Simulation summary

tetragonal CaPt3P (calcium platinum phosphide) [P4mm] | DFT-PBEsol | logarithmic mean energy of the phonons that couple: 13.0 meV | London penetration depth without defects: 51 nm | coherence length without defects: 212 nm | spread of the superconducting gap over the Fermi surface: 46 % | product of λ and the phonons' mean square energy: 214 meV²
PdBiSb [P213] | DFT-PBEsol | logarithmic mean energy of the phonons that couple: 8.4 meV | London penetration depth without defects: 71 nm | coherence length without defects: 4813 nm | product of λ and the phonons' mean square energy: 52 meV²
tetragonal Mo3B2 (molybdenum boride) [P4/mbm] | DFT-PBEsol | logarithmic mean energy of the phonons that couple: 26.6 meV | London penetration depth without defects: 44 nm | coherence length without defects: 91 nm | spread of the superconducting gap over the Fermi surface: 27 % | product of λ and the phonons' mean square energy: 681 meV²
hexagonal Hf3Rh3Ge2Si [P-62m] | DFT-r2SCAN | logarithmic mean energy of the phonons that couple: 10.3 meV | London penetration depth without defects in r2SCAN: 95 nm | coherence length without defects in r2SCAN: 38 nm | spread of the superconducting gap over the Fermi surface in r2SCAN: 109 % | product of λ and the phonons' mean square energy in r2SCAN: 173 meV²
orthorhombic Be2AlB4 (beryllium aluminum boride) [Immm] | DFT-r2SCAN | logarithmic mean energy of the phonons that couple: 39.7 meV | London penetration depth without defects in r2SCAN: 31 nm | coherence length without defects in r2SCAN: 252 nm | spread of the superconducting gap over the Fermi surface in r2SCAN: 44 % | product of λ and the phonons' mean square energy in r2SCAN: 1568 meV²
trigonal intermetallic TlIn2Bi2 [P-3m1] | DFT-PBEsol | logarithmic mean energy of the phonons that couple: 3.7 meV | London penetration depth without defects: 61 nm | coherence length without defects: 488 nm | spread of the superconducting gap over the Fermi surface: 33 % | product of λ and the phonons' mean square energy: 29 meV²
rhombohedral intermetallic Ba2MgCd3 [R-3m] | DFT-PBEsol | logarithmic mean energy of the phonons that couple: 7.0 meV | London penetration depth without defects: 74 nm | coherence length without defects: 37 nm | spread of the superconducting gap over the Fermi surface: 19 % | product of λ and the phonons' mean square energy: 84 meV²
hexagonal Ti3O (titanium oxide) [P6322] | DFT-PBEsol | logarithmic mean energy of the phonons that couple: 22.8 meV | London penetration depth without defects: 107 nm | coherence length without defects: 47 nm | spread of the superconducting gap over the Fermi surface: 21 % | product of λ and the phonons' mean square energy: 452 meV²
hexagonal BaCaAl2Si2 (barium calcium aluminum silicide) [P-6m2] | DFT-PBEsol | logarithmic mean energy of the phonons that couple: 13.2 meV | London penetration depth without defects: 81 nm | coherence length without defects: 676 nm | product of λ and the phonons' mean square energy: 175 meV²
orthorhombic Li2PdH3 (lithium palladium hydride) [Immm] | DFT-PBEsol | logarithmic mean energy of the phonons that couple: 42.7 meV | London penetration depth without defects: 47 nm | coherence length without defects: 64 nm | spread of the superconducting gap over the Fermi surface: 90 % | product of λ and the phonons' mean square energy: 3264 meV²
tetragonal intermetallic BaPtAg3 [I4mm] | DFT-PBEsol | logarithmic mean energy of the phonons that couple: 8.4 meV | product of λ and the phonons' mean square energy: 26 meV²
hexagonal Ti3C2O [P63/mmc] | DFT-PBEsol | logarithmic mean energy of the phonons that couple: 37.1 meV | product of λ and the phonons' mean square energy: 589 meV²
trigonal Li3ZrP2 (lithium zirconium phosphide) [P-3m1] | DFT-PBEsol | logarithmic mean energy of the phonons that couple: 18.3 meV | London penetration depth without defects: 56 nm | coherence length without defects: 483 nm | spread of the superconducting gap over the Fermi surface: 69 % | product of λ and the phonons' mean square energy: 285 meV²
LaTcSi [P4/nmm] | DFT-PBEsol | logarithmic mean energy of the phonons that couple: 10.5 meV | London penetration depth without defects: 86 nm | coherence length without defects: 531 nm | product of λ and the phonons' mean square energy: 125 meV²
hexagonal intermetallic CaHg2 [P6/mmm] | DFT-PBEsol | logarithmic mean energy of the phonons that couple: 5.4 meV | London penetration depth without defects: 47 nm | coherence length without defects: 1887 nm | product of λ and the phonons' mean square energy: 41 meV²
Heusler Cu2ZrIn | DFT-PBEsol | logarithmic mean energy of the phonons that couple: 13.1 meV | product of λ and the phonons' mean square energy: 72 meV²
NbBe2 [Fd-3m] | DFT-PBEsol | logarithmic mean energy of the phonons that couple: 27.1 meV | product of λ and the phonons' mean square energy: 416 meV²
cubic intermetallic LiOsAl2 [Fm-3m] | DFT-PBEsol | logarithmic mean energy of the phonons that couple: 16.4 meV | London penetration depth without defects: 36 nm | coherence length without defects: 2765 nm | product of λ and the phonons' mean square energy: 243 meV²
cubic intermetallic TiTa2W [F-43m] | DFT-PBEsol | logarithmic mean energy of the phonons that couple: 13.6 meV | London penetration depth without defects: 36 nm | coherence length without defects: 31 nm | spread of the superconducting gap over the Fermi surface: 20 % | product of λ and the phonons' mean square energy: 291 meV²
hexagonal intermetallic CeRhIn [P-62m] | DFT-PBEsol | logarithmic mean energy of the phonons that couple: 8.4 meV | product of λ and the phonons' mean square energy: 42 meV²
rhombohedral Sc3Be2Si2As [R-3m] | DFT-PBEsol | logarithmic mean energy of the phonons that couple: 29.2 meV | product of λ and the phonons' mean square energy: 313 meV²
ThReAl [Imma] | DFT-PBEsol | logarithmic mean energy of the phonons that couple: 10.2 meV | London penetration depth without defects: 56 nm | coherence length without defects: 81 nm | spread of the superconducting gap over the Fermi surface: 66 % | product of λ and the phonons' mean square energy: 155 meV² | thermodynamic critical field at 0 K: 55 mT
tetragonal La2BeN2 (lanthanum beryllium nitride) [I4/mmm] | DFT-PBEsol | logarithmic mean energy of the phonons that couple: 25.3 meV | London penetration depth without defects: 46 nm | coherence length without defects: 40 nm | spread of the superconducting gap over the Fermi surface: 63 % | product of λ and the phonons' mean square energy: 891 meV²
tetragonal intermetallic PdAg3 [I4/mmm] | DFT-PBEsol | logarithmic mean energy of the phonons that couple: 13.4 meV | product of λ and the phonons' mean square energy: 23 meV²